First-principles data

CaSc2Ga6 in #191 was studied in DFT (r2SCAN), where its PDOS(EF) of calcium 3d orbitals per eV per atom of Ca equals 0.42, its PDOS(EF) of scandium 3d orbitals per eV per atom of Sc equals 0.80, its PDOS(EF) of gallium 4s orbitals per eV per atom of Ga equals 0.025 and its PDOS(EF) of gallium 4p orbitals per eV per atom of Ga equals 0.22. Within DFT (r2SCAN), Zr3N2 in #166 is found to have a PDOS(EF) of zirconium 4d orbitals per eV per atom of Zr of 0.51 and a PDOS(EF) of nitrogen 2p orbitals per eV per atom of N of 0.10. CsReCl6 in #148 was studied in r2SCAN+rVV10, where its PDOS(EF) of rhenium 5d orbitals per eV per atom of Re equals 1.89 and its PDOS(EF) of chlorine 3p orbitals per eV per atom of Cl equals 0.31. Within DFT (r2SCAN), YCo2SiP in #107 is found to have a PDOS(EF) of yttrium 4d orbitals per eV per atom of Y of 0.37, a PDOS(EF) of cobalt 3d orbitals per eV per atom of Co of 0.55, a PDOS(EF) of silicon 3p orbitals per eV per atom of Si of 0.19 and a PDOS(EF) of phosphorus 3p orbitals per eV per atom of P of 0.14. Within r2SCAN+U, CrAm2TaO6 in #12 is found to have a PDOS(EF) of chromium 3d orbitals per eV per atom of Cr of 0.006, a PDOS(EF) of americium 6d orbitals per eV per atom of Am of 0.004, a PDOS(EF) of americium 5f orbitals per eV per atom of Am of 0.35, a PDOS(EF) of tantalum 5d orbitals per eV per atom of Ta of 0.007 and a PDOS(EF) of oxygen 2p orbitals per eV per atom of O of 0.007. TbNiAl2 in #63 was studied in DFT (r2SCAN), where its PDOS(EF) of terbium 5d orbitals per eV per atom of Tb equals 0.63, its PDOS(EF) of nickel 3d orbitals per eV per atom of Ni equals 0.26 and its PDOS(EF) of aluminum 3p orbitals per eV per atom of Al equals 0.28. Y3Ir2Au in #123 was studied in DFT (r2SCAN), where its PDOS(EF) of yttrium 4d orbitals per eV per atom of Y equals 0.38, its PDOS(EF) of iridium 5d orbitals per eV per atom of Ir equals 0.31 and its PDOS(EF) of gold 5d orbitals per eV per atom of Au equals 0.080. Within DFT (r2SCAN), LaIrCd in #63 is found to have a PDOS(EF) of lanthanum 5d orbitals per eV per atom of La of 0.40, a PDOS(EF) of lanthanum 4f orbitals per eV per atom of La of 0.069, a PDOS(EF) of iridium 5d orbitals per eV per atom of Ir of 0.42 and a PDOS(EF) of cadmium 4d orbitals per eV per atom of Cd of 0.005. SrAg2GaS4 in #121 was studied in DFT (r2SCAN), where its PDOS(EF) of silver 4d orbitals per eV per atom of Ag equals 0.43, its PDOS(EF) of strontium 4d orbitals per eV per atom of Sr equals 0.065, its PDOS(EF) of gallium 4s orbitals per eV per atom of Ga equals 0.004, its PDOS(EF) of gallium 4p orbitals per eV per atom of Ga equals 0.041 and its PDOS(EF) of sulfur 3p orbitals per eV per atom of S equals 0.55. Within DFT (r2SCAN), Ca2FeGe2 in #12 is found to have a PDOS(EF) of calcium 3d orbitals per eV per atom of Ca of 0.095, a PDOS(EF) of iron 3d orbitals per eV per atom of Fe of 0.28, a PDOS(EF) of germanium 4s orbitals per eV per atom of Ge of 0.007 and a PDOS(EF) of germanium 4p orbitals per eV per atom of Ge of 0.12. Ti5IrZn2 in I4/mmm was studied in DFT (r2SCAN), where its PDOS(EF) of titanium 3d orbitals per eV per atom of Ti equals 0.82, its PDOS(EF) of iridium 5d orbitals per eV per atom of Ir equals 0.11 and its PDOS(EF) of zinc 3d orbitals per eV per atom of Zn equals 0.016. Within DFT (r2SCAN), Ti5C4O in #71 is found to have a PDOS(EF) of titanium 3d orbitals per eV per atom of Ti of 0.43, a PDOS(EF) of carbon 2p orbitals per eV per atom of C of 0.084 and a PDOS(EF) of oxygen 2p orbitals per eV per atom of O of 0.065. Within DFT (r2SCAN), Au6ZnGe in #139 is found to have a PDOS(EF) of gold 5d orbitals per eV per atom of Au of 0.084, a PDOS(EF) of zinc 3d orbitals per eV per atom of Zn of 0.008, a PDOS(EF) of germanium 4s orbitals per eV per atom of Ge of 0.036 and a PDOS(EF) of germanium 4p orbitals per eV per atom of Ge of 0.42. PdAgAu in #12 was studied in DFT (r2SCAN), where its PDOS(EF) of palladium 4d orbitals per eV per atom of Pd equals 0.39, its PDOS(EF) of silver 4d orbitals per eV per atom of Ag equals 0.036 and its PDOS(EF) of gold 5d orbitals per eV per atom of Au equals 0.080. TaFe4Ga in #216 was studied in DFT (r2SCAN), where its PDOS(EF) of tantalum 5d orbitals per eV per atom of Ta equals 0.29, its PDOS(EF) of iron 3d orbitals per eV per atom of Fe equals 0.47, its PDOS(EF) of gallium 4s orbitals per eV per atom of Ga equals 0.036 and its PDOS(EF) of gallium 4p orbitals per eV per atom of Ga equals 0.20. Within DFT (r2SCAN), Sr2LaPtO6 in #225 is found to have a PDOS(EF) of strontium 4d orbitals per eV per atom of Sr of 0.077, a PDOS(EF) of lanthanum 5d orbitals per eV per atom of La of 0.030, a PDOS(EF) of lanthanum 4f orbitals per eV per atom of La of 0.043, a PDOS(EF) of platinum 5d orbitals per eV per atom of Pt of 1.62 and a PDOS(EF) of oxygen 2p orbitals per eV per atom of O of 0.34. La2PtCu3Ge4 in #115 was studied in DFT (r2SCAN), where its PDOS(EF) of lanthanum 5d orbitals per eV per atom of La equals 0.44, its PDOS(EF) of lanthanum 4f orbitals per eV per atom of La equals 0.076, its PDOS(EF) of platinum 5d orbitals per eV per atom of Pt equals 0.35, its PDOS(EF) of copper 3d orbitals per eV per atom of Cu equals 0.11, its PDOS(EF) of germanium 4s orbitals per eV per atom of Ge equals 0.039 and its PDOS(EF) of germanium 4p orbitals per eV per atom of Ge equals 0.31. silver tin diselenide in #166 was studied in DFT (r2SCAN), where its PDOS(EF) of silver 4d orbitals per eV per atom of Ag equals 0.062, its PDOS(EF) of tin 5s orbitals per eV per atom of Sn equals 0.24, its PDOS(EF) of tin 5p orbitals per eV per atom of Sn equals 0.062 and its PDOS(EF) of selenium 4p orbitals per eV per atom of Se equals 0.26. Within DFT (r2SCAN), Cu2Al5 in #15 is found to have a PDOS(EF) of copper 3d orbitals per eV per atom of Cu of 0.061 and a PDOS(EF) of aluminum 3p orbitals per eV per atom of Al of 0.18. Within DFT (r2SCAN), La5ScAg6 in Immm is found to have a PDOS(EF) of lanthanum 5d orbitals per eV per atom of La of 1.23, a PDOS(EF) of lanthanum 4f orbitals per eV per atom of La of 0.12, a PDOS(EF) of scandium 3d orbitals per eV per atom of Sc of 0.96 and a PDOS(EF) of silver 4d orbitals per eV per atom of Ag of 0.065. Within DFT (r2SCAN), SrMg9Ag3 in C2/m is found to have a PDOS(EF) of strontium 4d orbitals per eV per atom of Sr of 1.42 and a PDOS(EF) of silver 4d orbitals per eV per atom of Ag of 0.038. Within DFT (r2SCAN), La2CuGa4Al3 in #115 is found to have a PDOS(EF) of lanthanum 5d orbitals per eV per atom of La of 0.31, a PDOS(EF) of lanthanum 4f orbitals per eV per atom of La of 0.097, a PDOS(EF) of copper 3d orbitals per eV per atom of Cu of 0.062, a PDOS(EF) of gallium 4s orbitals per eV per atom of Ga of 0.039, a PDOS(EF) of gallium 4p orbitals per eV per atom of Ga of 0.18 and a PDOS(EF) of aluminum 3p orbitals per eV per atom of Al of 0.12. Within DFT (r2SCAN), Pd5SiBi in #123 is found to have a PDOS(EF) of palladium 4d orbitals per eV per atom of Pd of 0.25, a PDOS(EF) of silicon 3p orbitals per eV per atom of Si of 0.14, a PDOS(EF) of bismuth 6s orbitals per eV per atom of Bi of 0.051 and a PDOS(EF) of bismuth 6p orbitals per eV per atom of Bi of 0.75. Within DFT (r2SCAN), Mg2Pd2Sn in #71 is found to have a PDOS(EF) of palladium 4d orbitals per eV per atom of Pd of 0.21, a PDOS(EF) of tin 5s orbitals per eV per atom of Sn of 0.059 and a PDOS(EF) of tin 5p orbitals per eV per atom of Sn of 0.70.